crystal & space group & theory & result \\
\hline
Na4AgHgF8 & Cmmm & r2SCAN & cell volume V 397.9 Å³; number of atoms in the cell 28 \\
Th4AmO10 & I4/mmm & r2SCAN & cell volume V 430.2 Å³; number of atoms in the cell 30 \\
LiNbIrAl & P42/mmc & PET-OMat-S (machine-learned potential) & cell volume V (Z = 2) 119.0 Å³ \\
Zr5TaSi4 & P4/m & r2SCAN & cell volume V (10 atoms) 181.7 Å³; volume per atom 18.17 Å³ \\
Ga2AlSb3 & F222 & r2SCAN+SOC & cell volume V (24 atoms) 563.7 Å³ \\
Y6Rh2AlIn5Ge4 & Amm2 & PBEsol & cell volume V (36 atoms) 753.2 Å³ \\
Zr4FePd & P4/mmm & r2SCAN+rVV10 & cell volume V (6 atoms) 114.6 Å³; volume per atom 19.11 Å³ \\
CuFe2(PO4)3 & C2/c & r2SCAN+U & cell volume V (72 atoms) 863.3 Å³ \\
Ir2InGe & P4/mmm & HSE06 & cell volume V 61.75 Å³; number of atoms in the cell 4; volume per atom 15.44 Å³ \\
TlCu(CN)2 & P21/c & r2SCAN & cell volume V 440.9 Å³; number of atoms in the cell 24 \\
Ti2GeSi3 & P2/c & PET-OMat-S (machine-learned potential) & cell volume V 175.8 Å³; number of formula units Z 2; volume per atom 14.65 Å³ \\
BaSrZrTiO6 & P4/n & PBEsol & cell volume V (20 atoms) 263.9 Å³ \\
TaSiGe2 & P-4m2 & LDA & cell volume V (Z = 1) 90.21 Å³; volume per atom 22.55 Å³ \\
RbAu & I41/amd & r2SCAN & cell volume V 586.9 Å³; number of atoms in the cell 16; volume per atom 36.68 Å³ \\
MnV2(PO4)2 & P21/c & r2SCAN+U & cell volume V 306.5 Å³; number of atoms in the cell 26 \\
CaLaNi2Si4 & Amm2 & HSE12 & cell volume V (Z = 2) 275.5 Å³ \\
Pb3SiO6 & R-3 & AM05 & cell volume V (hexagonal axes, Z = 3) 386.1 Å³ \\
Cd8S6SeTe & R3m & PET-OMAD-S (machine-learned potential) & cell volume V (hexagonal axes) 1257 Å³; number of formula units Z 3 \\
LaNi3Cu2 & P6/mmm & r2SCAN & cell volume V 86.67 Å³; number of atoms in the cell 6 \\
Hg2Zn4S3Se3 & P3m1 & Stillinger-Weber (force field) & cell volume V (Z = 1) 276.4 Å³ \\
t-HfO2 & - & PBEsol & cell volume V (6 atoms) 64.93 Å³ \\
tetragonal TlSe & I4/mcm & MACE-MPA-0 (machine-learned potential) & cell volume V (Z = 8) 497.3 Å³ \\
LaOS & Cmce & r2SCAN & cell volume V (24 atoms) 469.4 Å³ \\
RbAgRuBr6 & C2 & r2SCAN+rVV10 & cell volume V 602.1 Å³; number of atoms in the cell 18; volume per atom 33.45 Å³ \\
zinc-blende SiC & - & revPBE+SOC & cell volume V 84.79 Å³; number of formula units Z 4; volume per atom 10.60 Å³ \\
Sc3GaN4 & I4/mmm & PBE & cell volume V 178.3 Å³; number of formula units Z 2; volume per atom 11.14 Å³ \\
CrVO4-type AlPO4 & - & PET-OMAD-S (machine-learned potential) & cell volume V 233.0 Å³; number of atoms in the cell 24; volume per atom 9.710 Å³ \\
PbTiB2O6 & Pmn21 & PBE & cell volume V (20 atoms) 256.8 Å³; volume per atom 12.84 Å³ \\
CaIn5O8 & F-43m & PBEsol & cell volume V (Z = 4) 798.4 Å³ \\
wurtzite ZnSe & - & LDA & cell volume V 86.24 Å³; number of formula units Z 2 \\
HgGaAl4Se8 & F-43m & PBEsol & cell volume V 1263 Å³; number of formula units Z 4 \\
Hf4V2In5 & P2/m & r2SCAN & cell volume V (Z = 1) 232.9 Å³ \\